Q: What does r2SCAN+U give for NbV5P6O24 in #1?
A: The Vzz at the Nb nucleus is -1.70 ×10²¹ V/m², the asymmetry parameter of the electric field gradient at Nb is 0.60, the modulus of the niobium nuclear quadrupole coupling e²Qq/h is 13.1 MHz and the highest Nb NQR frequency is 2.13 MHz.

Q: What does r2SCAN+rVV10 give for Sc2CeK2S6 in #12?
A: The Vzz at the Sc nucleus is 0.48 ×10²¹ V/m², the asymmetry parameter of the electric field gradient at Sc is 0.28, the modulus of the scandium nuclear quadrupole coupling e²Qq/h is 2.56 MHz and the highest Sc NQR frequency is 0.544 MHz.

Task: estimate the r²SCAN result for Ti3CrGaSe8 in #160.
Answer: Vzz at the Ga nucleus 1.94 ×10²¹ V/m², asymmetry parameter of the electric field gradient at Ga 0.68, modulus of the gallium nuclear quadrupole coupling e²Qq/h 8.02 MHz, highest Ga NQR frequency 4.31 MHz, Vzz at the Cr nucleus 0.90 ×10²¹ V/m² and asymmetry parameter of the electric field gradient at Cr 0.34

Task: estimate the r²SCAN result for ScNb3Ru4 in Pmmm.
Answer: Vzz at the Sc nucleus -1.03 ×10²¹ V/m², asymmetry parameter of the electric field gradient at Sc 0.57, modulus of the scandium nuclear quadrupole coupling e²Qq/h 5.49 MHz and highest Sc NQR frequency 1.14 MHz

Task: estimate the r²SCAN result for Rh2CrS4 in #91.
Answer: Vzz at the Cr nucleus -0.70 ×10²¹ V/m², asymmetry parameter of the electric field gradient at Cr 0.38, modulus of the chromium nuclear quadrupole coupling e²Qq/h 2.54 MHz and highest Cr NQR frequency 1.30 MHz

Task: estimate the r²SCAN result for Zn4PdRh in #12.
Answer: Vzz at the Rh nucleus -3.76 ×10²¹ V/m², asymmetry parameter of the electric field gradient at Rh 0.88, Vzz at the Pd nucleus -7.34 ×10²¹ V/m², asymmetry parameter of the electric field gradient at Pd 0.40, modulus of the palladium nuclear quadrupole coupling e²Qq/h 117 MHz and highest Pd NQR frequency 34.1 MHz

Task: estimate the r²SCAN result for Ga2AgMg5 in #55.
Answer: Vzz at the Ag nucleus -2.47 ×10²¹ V/m², asymmetry parameter of the electric field gradient at Ag 0.67, Vzz at the Ga nucleus 3.47 ×10²¹ V/m², asymmetry parameter of the electric field gradient at Ga 0.52, modulus of the gallium nuclear quadrupole coupling e²Qq/h 14.4 MHz and highest Ga NQR frequency 7.49 MHz

Task: estimate the r2SCAN+rVV10 result for PaLa3Cs4Se8 in #166.
Answer: Vzz at the La nucleus 4.90 ×10²¹ V/m², asymmetry parameter of the electric field gradient at La 0.10, modulus of the lanthanum nuclear quadrupole coupling e²Qq/h 24.4 MHz and highest La NQR frequency 5.23 MHz

Task: estimate the r2SCAN+rVV10 result for RbAg2NbBr8 in P-1.
Answer: Vzz at the Nb nucleus 3.63 ×10²¹ V/m², asymmetry parameter of the electric field gradient at Nb 0.41, modulus of the niobium nuclear quadrupole coupling e²Qq/h 28.1 MHz and highest Nb NQR frequency 4.61 MHz

Q: What does r²SCAN give for ZnCoGe in #129?
A: The Vzz at the Co nucleus is -2.22 ×10²¹ V/m², the asymmetry parameter of the electric field gradient at Co is 0.00, the modulus of the cobalt nuclear quadrupole coupling e²Qq/h is 22.6 MHz, the highest Co NQR frequency is 4.84 MHz, the Vzz at the Zn nucleus is -4.26 ×10²¹ V/m² and the asymmetry parameter of the electric field gradient at Zn is 0.00.

Q: What does r²SCAN give for AmRhSr3O6 in #167?
A: The Vzz at the O nucleus is 8.69 ×10²¹ V/m², the asymmetry parameter of the electric field gradient at O is 0.17, the modulus of the oxygen nuclear quadrupole coupling e²Qq/h is 5.38 MHz and the highest O NQR frequency is 1.60 MHz.

Task: estimate the r²SCAN result for PtPd2Fe2 in #71.
Answer: Vzz at the Fe nucleus -2.02 ×10²¹ V/m², asymmetry parameter of the electric field gradient at Fe 0.21, Vzz at the Pd nucleus 4.32 ×10²¹ V/m², modulus of the palladium nuclear quadrupole coupling e²Qq/h 69.0 MHz and highest Pd NQR frequency 20.7 MHz

Task: estimate the r²SCAN result for Au2AgTi in #123.
Answer: Vzz at the Ti nucleus 2.06 ×10²¹ V/m², asymmetry parameter of the electric field gradient at Ti 0.00, modulus of the titanium nuclear quadrupole coupling e²Qq/h 12.3 MHz, highest Ti NQR frequency 2.63 MHz, Vzz at the Ag nucleus 0.92 ×10²¹ V/m² and asymmetry parameter of the electric field gradient at Ag 0.00

Task: estimate the r2SCAN+U result for Al2MnAsO8 in #65.
Answer: Vzz at the Mn nucleus 4.83 ×10²¹ V/m², asymmetry parameter of the electric field gradient at Mn 0.87, modulus of the manganese nuclear quadrupole coupling e²Qq/h 38.5 MHz, highest Mn NQR frequency 10.4 MHz, Vzz at the Al nucleus 1.56 ×10²¹ V/m² and asymmetry parameter of the electric field gradient at Al 0.50

Q: What does r²SCAN give for Zr2FeH5 in P4/ncc?
A: The Vzz at the Zr nucleus is 1.96 ×10²¹ V/m², the asymmetry parameter of the electric field gradient at Zr is 0.48, the modulus of the zirconium nuclear quadrupole coupling e²Qq/h is 8.33 MHz, the highest Zr NQR frequency is 2.40 MHz, the Vzz at the Fe nucleus is -0.74 ×10²¹ V/m² and the asymmetry parameter of the electric field gradient at Fe is 0.00.

Q: What does r2SCAN+rVV10 give for HgGeI4 in C2/m?
A: The Vzz at the Ge nucleus is 0.60 ×10²¹ V/m², the asymmetry parameter of the electric field gradient at Ge is 0.10, the modulus of the germanium nuclear quadrupole coupling e²Qq/h is 2.86 MHz and the highest Ge NQR frequency is 0.477 MHz.

Q: What does r2SCAN+rVV10 give for CeLi2Cs2S4 in #12?
A: The Vzz at the Cs nucleus is -7.58 ×10²¹ V/m², the asymmetry parameter of the electric field gradient at Cs is 0.02, the modulus of the cesium nuclear quadrupole coupling e²Qq/h is 0.629 MHz, the highest Cs NQR frequency is 0.135 MHz, the Vzz at the Li nucleus is -0.06 ×10²¹ V/m² and the asymmetry parameter of the electric field gradient at Li is 0.97.

Q: What does r²SCAN give for BiCm3O3 in #12?
A: The Vzz at the Bi nucleus is -8.20 ×10²¹ V/m², the asymmetry parameter of the electric field gradient at Bi is 0.90, the modulus of the bismuth nuclear quadrupole coupling e²Qq/h is 83.7 MHz and the highest Bi NQR frequency is 13.0 MHz.

Q: What does r²SCAN give for VAm6O12 in #148?
A: The Vzz at the V nucleus is 2.71 ×10²¹ V/m², the asymmetry parameter of the electric field gradient at V is 0.00, the modulus of the vanadium nuclear quadrupole coupling e²Qq/h is 3.41 MHz and the highest V NQR frequency is 0.731 MHz.

Q: What does r²SCAN give for Co2PrB2 in #139?
A: The Vzz at the Co nucleus is 1.69 ×10²¹ V/m², the asymmetry parameter of the electric field gradient at Co is 0.00, the modulus of the cobalt nuclear quadrupole coupling e²Qq/h is 17.2 MHz, the highest Co NQR frequency is 3.69 MHz, the Vzz at the B nucleus is 0.94 ×10²¹ V/m² and the asymmetry parameter of the electric field gradient at B is 0.00.

Task: estimate the r²SCAN result for RuRhBa2O6 in #12.
Answer: Vzz at the Ba nucleus -0.73 ×10²¹ V/m², asymmetry parameter of the electric field gradient at Ba 0.93, modulus of the barium nuclear quadrupole coupling e²Qq/h 4.16 MHz, highest Ba NQR frequency 2.36 MHz, Vzz at the Rh nucleus -0.56 ×10²¹ V/m² and asymmetry parameter of the electric field gradient at Rh 0.68

Q: What does r2SCAN+U give for Ti23MgO40 in #8?
A: The Vzz at the Mg nucleus is 1.33 ×10²¹ V/m², the asymmetry parameter of the electric field gradient at Mg is 0.24, the modulus of the magnesium nuclear quadrupole coupling e²Qq/h is 6.38 MHz and the highest Mg NQR frequency is 1.89 MHz.

Task: estimate the r2SCAN+U result for LaCuFeO6 in #1.
Answer: Vzz at the La nucleus 20.0 ×10²¹ V/m², asymmetry parameter of the electric field gradient at La 0.54, modulus of the lanthanum nuclear quadrupole coupling e²Qq/h 99.7 MHz, highest La NQR frequency 20.7 MHz, Vzz at the Cu nucleus -11.5 ×10²¹ V/m² and asymmetry parameter of the electric field gradient at Cu 0.72

Task: estimate the r²SCAN result for PtCeH in #63.
Answer: Vzz at the H nucleus -0.09 ×10²¹ V/m², modulus of the hydrogen nuclear quadrupole coupling e²Qq/h 0.0060 MHz and highest H NQR frequency 0.0048 MHz